crystal & space group & system & theory & remark & result & lab value \\
\hline
KAuNpTe3 & Cmcm & - & r2SCAN+rVV10 & - & calculated band gap 0.5 eV & - \\
Ba2P2Se6 & P21/c & As on Se's site, site 4e at 0.33 0.52 0.26, in the growth that favours it most & r2SCAN+rVV10 with HSE06 band edges & - & formation energy with Fermi level at valence band top (charge +3) 0.56 eV; formation energy with Fermi level at valence band top (charge +2) 0.50 eV; formation energy with Fermi level at valence band top (charge +1) 0.64 eV; formation energy with Fermi level at valence band top (charge 0) 1.32 eV; formation energy with Fermi level at valence band top (charge -1) 2.71 eV & - \\
AcUPO2 & Cmcm & - & r2SCAN & - & hole mass (along c) 0.18 m_e; hole mass (along a) 0.32 m_e; hole mass (along b) 15 m_e & - \\
As18Te52S30 glass & - & - & r2SCAN+rVV10 & a learned potential made the glass & density 4.700 g/cm³; Young's modulus 17.729 GPa; mean coordination 2.267; mean bond length 2.552 Å; formation energy 0.056 eV/atom & - \\
potassium trithioantimonate(III) (K3SbS3) & R3m & - & MS2 & doubtful & hole mass (harmonic mean over directions) 3.515 m_e & - \\
Sr4Bi2Se & I4/mmm & - & r2SCAN0 & - & volume 40 Å³ per atom & - \\
Ba5SrO6 & C2/m & N-for-O substitution, Wyckoff position 4i (0.26, 0, 0.75) & HSE06 & - & transition level above valence band (0/-1) 2.21 eV; transition level below conduction band (0/-1) 1.27 eV & - \\
α-aluminium oxide & R-3c & pair made of a Zr-for-Al substitution and a Ge-for-Al substitution & HSE06 & shallow levels aren't counted & highest stable charge 2 e & - \\
MgIn2 & C2/m & - & r2SCAN & - & colour CIELAB (L*) 96; colour CIELAB (a*) 0.00; colour CIELAB (b*) 0.00; colour CIELAB (C*) 0.00 & - \\
Tl2MnCl2F2 & I4/mmm & - & r2SCAN+U+rVV10 & - & volume 21 Å³ per atom & - \\
magnesium carbodiimide (MgCN2) & R-3m & vanadium-for-Mg substitution & r2SCAN with HSE06 band edges & - & zero phonon line (electron capture at charge +1) 3.15 eV; relaxation energy (electron capture at charge +1) 0.76 eV; mean phonon energy (electron capture at charge +1) 98 meV; lower bound on the Huang Rhys factor (electron capture at charge +1) 7.7; classical barrier to nonradiative capture (electron capture at charge +1) 1.88 eV; emission peak if radiative (electron capture at charge +1) 2.39 eV & - \\
Y3ReO7 & C222_1 & - & r2SCAN & - & Neel temperature 58 K & - \\
Sn3S4 & C2/m & hole transport & r2SCAN with spin–orbit coupling & The undoped crystal's own electrons and holes change the coefficient by 10 μV/K or more up to 10¹⁸ per cm³ at 600 K and up to 10¹⁹ at 900 K, and the second set's often at heavier doping and lower temperature too. Those values, of which some even have their sign reversed, hang on the gap, and on giving electrons and holes the same relaxation time. r2SCAN usually makes a gap too narrow. HSE06 gives these bands a gap of 0.73 eV & Seebeck coefficient at 900 K (doping 1e+18 per cm³) -74 μV/K; Seebeck coefficient at 900 K (doping 1e+19 per cm³) 280 μV/K; Seebeck coefficient at 900 K (doping 1e+20 per cm³) 250 μV/K; Seebeck coefficient at 900 K (doping 1e+21 per cm³) 126 μV/K & - \\
NiAu2Bi4 & R-3m & - & r2SCAN+rVV10 & - & permittivity at 633 nm (ε1) -15; permittivity at 633 nm (ε2) 25 & - \\
NaCl-type thulium monophosphide & - & - & phonons alone in r2SCAN, at 300 K & - & mean free path of electrons at 300 K in r2SCAN, with any correction for spin-orbit coupling 29.5 nm; phonon-limited resistivity at 300 K 28.12 μΩ cm & - \\
MgTiB4 & P6/mmm & - & r2SCAN & - & colour CIELAB (L*) 70; colour CIELAB (a*) -3; colour CIELAB (b*) 3; colour CIELAB (C*) 5 & - \\
KPuTiO6 & P-31c & - & r2SCAN+U & - & energy above hull 134 meV/atom; density 4.91 g/cm³ & - \\
cubic Y2O3 & Ia-3 & Ge on Y's site next to a vacancy of Y & HSE06 & the host may rearrange around Ge_Y–v_Y(+1) & transition level above valence band (+1/-2) 1.75 eV; transition level below conduction band (+1/-2) 3.91 eV & - \\
double perovskite Ba2YbTaO6 & - & - & r2SCAN & - & energy above hull 0.0 meV/atom; cohesive energy 6.49 eV/atom; density 8.12 g/cm³; formation energy with spin-orbit coupling -3.393 eV/atom & - \\
AcTiAsO2 & Cmcm & - & r2SCAN & - & shear modulus 69.2 GPa; Young's modulus 175 GPa; Poisson ratio 0.26; density 7.48 g/cm³; hydrostatic bulk modulus 122 GPa; universal anisotropy index 0.25 & - \\
CuInSnSe4 & I-4 & - & r2SCAN+rVV10 & - & shear modulus 19 GPa; Young's modulus 49 GPa & - \\
wurtzite mercuric telluride & - & - & r2SCAN+rVV10 & - & density 7.84 g/cm³; cohesive energy 1.78 eV/atom; states at Fermi level 0.004 per eV per atom & HgTe (F-43m): density 8.17 g/cm³, cohesive energy 1.6 eV per atom (298 K) \\
2H-NbSe2 & P63/mmc & - & r2SCAN+rVV10 & - & vibrational free energy (50 K) 32 meV/atom; vibrational free energy (100 K) 29 meV/atom; vibrational free energy (200 K) 11 meV/atom; vibrational free energy (298 K) -17 meV/atom; vibrational free energy (600 K) -147 meV/atom; vibrational free energy (1000 K) -378 meV/atom & - \\
KTlAg2Cl6 & R3 & - & r2SCAN with spin–orbit coupling & - & valence spin splitting 5 meV; conduction spin splitting 0.00 meV & - \\
Cd5Hg2S7 & R3m & - & r2SCAN & - & formation energy -0.6 eV per atom & - \\
Ca4BiTe2Cl & I4/mmm & - & PET-OMAD-S (machine-learned potential) & - & shear modulus (Hill average) 22.06 GPa; Young's modulus (Hill average) 54.37 GPa; elastic constant C11 85.47 GPa; elastic constant C12 10.66 GPa; elastic constant C13 12.20 GPa; elastic constant C33 65.41 GPa & - \\
Sb2O2S & P2_1/m & - & rVV10 & - & formation energy -1.0 eV per atom & - \\
RaFe2OS2 & Pmmn & - & r2SCAN & - & volume 21 Å³ per atom & - \\
Tl3TmSb2Se6 & C2/m & - & HSE06 & 4f levels left out & calculated least direct gap 1.26 eV; calculated band gap with spin-orbit coupling 0.90 eV; calculated least direct gap with spin-orbit coupling 1.11 eV & - \\
Rh2H & R-3m & - & r2SCAN, from the Fermi surface & - & mean plasma frequency 7.70 eV & - \\
zinc-blende beryllium selenide & - & [001]–[110] shear strain: +1.12% & HSE06 & - & calculated smallest direct gap 5.315 eV & unstrained BeSe (zincblende, F-43m): smallest direct gap 5.5 eV (direct gap at zone centre) \\
Ag5S & Cmmm & - & r2SCAN & - & formation energy 0.0 eV per atom & - \\